DFT results

formula & system & functional & remark & result \\
\hline
amorphous O60Y40 & interstitial C atom (C(i)), site average, E_F − E_V = 0, C reference: graphite & DFT (r2SCAN) & the same calculation in HSE06 failed its lab check; a learned potential made the glass & formation energy of the defect with charge +4 -5.17 eV; formation energy of the defect with charge +3 -2.66 eV; formation energy of the defect with charge +2 -1.60 eV; formation energy of the defect with charge +1 1.25 eV; formation energy of the defect with charge 0 4.15 eV; formation energy of the defect with charge -1 6.69 eV \\
amorphous O71.43Ta28.57 & N substitutional on O (N(O)), site-averaged, E_F at the VBM, chemical potentials referenced to molecular N2 and O2 & hybrid DFT (HSE06) & this method failed its lab check; a learned potential made the glass & formation energy of the defect with charge +1 2.67 eV; formation energy of the defect with charge 0 5.11 eV; formation energy of the defect with charge -1 7.06 eV \\
amorphous La18.18O63.64Si18.18 & interstitial O (O(i)), mean of the individual site values, E_F at the valence band top, Δμ = 0 relative to the O2 molecule & DFT (r2SCAN) & the same calculation in HSE06 failed its lab check; a learned potential made the glass & formation energy of the defect with charge -1 1.87 eV; formation energy of the defect with charge -2 2.84 eV \\
amorphous O66.67Zr33.33 & Cd substitutional on Zr (Cd(Zr)), average over sites, Fermi level at the valence band maximum, referenced to hexagonal close-packed Cd and omega-phase Zr & DFT (r2SCAN) & the same calculation in HSE06 failed its lab check; a learned potential made the glass & formation energy of the defect with charge -1 10.82 eV; formation energy of the defect with charge -2 11.37 eV \\
amorphous Zr2Al2O7 & La on Zr's site, mean over sites, Fermi level at the valence band's top, against double hcp La and ω-Zr & DFT (r2SCAN) & the same calculation in HSE06 failed its lab check; a learned potential made the glass & formation energy of the defect with charge 0 2.71 eV; formation energy of the defect with charge -1 3.20 eV \\
amorphous La2O3 & Ti on La's site, mean over sites, Fermi level at the valence band's top, against ω-Ti and double hcp La & DFT (r2SCAN) & the same calculation in HSE06 failed its lab check; a learned potential made the glass & formation energy of the defect with charge +1 -1.60 eV; formation energy of the defect with charge 0 1.48 eV; formation energy of the defect with charge -1 4.75 eV \\
amorphous O66.67Si33.33 & S substitutional on O (S(O)), site average, Fermi energy at the valence band edge, μ from orthorhombic solid S8 and O2 molecules & DFT (r2SCAN) & the same calculation in HSE06 failed its lab check; a learned potential made the glass & formation energy of the defect with charge +2 3.52 eV; formation energy of the defect with charge +1 3.32 eV; formation energy of the defect with charge 0 3.91 eV; formation energy of the defect with charge -1 10.38 eV \\
fluorite-type barium difluoride & Frenkel defect on the F sublattice & hybrid DFT (HSE06) & - & formation energy with the defects far apart and fully ionised 1.85 eV \\
amorphous Nb28.57O71.43 & Ag substitutional on Nb (Ag(Nb)), averaged over sites, Fermi level at the valence band maximum, referenced to fcc Ag and bcc Nb & DFT (r2SCAN) & the same calculation in HSE06 failed its lab check; a learned potential made the glass & formation energy of the defect with charge 0 11.33 eV; formation energy of the defect with charge -1 12.42 eV; formation energy of the defect with charge -2 13.50 eV; formation energy of the defect with charge -3 14.81 eV; formation energy of the defect with charge -4 16.49 eV \\
amorphous Al40O60 & In substitutional on Al (In(Al)), site average, E_F = 0 at the valence band edge, reference phases: In (tetragonal), Al (fcc) & DFT (r2SCAN) & the same calculation in HSE06 failed its lab check; a learned potential made the glass & formation energy of the defect with charge +1 4.19 eV; formation energy of the defect with charge 0 4.09 eV; formation energy of the defect with charge -1 8.33 eV; formation energy of the defect with charge -2 11.51 eV \\
amorphous O60Sr20Ti20 & As substitutional on Ti (As(Ti)), averaged over sites, E_F = E_VBM, chemical potentials from black As and ω-Ti & DFT (r2SCAN) & the same calculation in HSE06 failed its lab check; a learned potential made the glass & formation energy of the defect with charge +1 4.09 eV; formation energy of the defect with charge 0 7.00 eV; formation energy of the defect with charge -1 8.47 eV \\
amorphous Al28.57Mg14.29O57.14 & interstitial Ag atom (Ag(i)), E_F = 0 at the VBM, Ag reference state: fcc crystal, averaged over sites & DFT (r2SCAN) & the same calculation in HSE06 failed its lab check; a learned potential made the glass & formation energy of the defect with charge +2 0.26 eV; formation energy of the defect with charge +1 -0.03 eV; formation energy of the defect with charge 0 3.27 eV; formation energy of the defect with charge -1 6.39 eV \\
amorphous Al2SiO5 & H on O's site, mean over sites, Fermi level at the valence band's top, against H2 molecules and O2 molecules & DFT (r2SCAN) & the same calculation in HSE06 failed its lab check; a learned potential made the glass & formation energy of the defect with charge +1 2.81 eV; formation energy of the defect with charge 0 6.91 eV; formation energy of the defect with charge -1 10.35 eV \\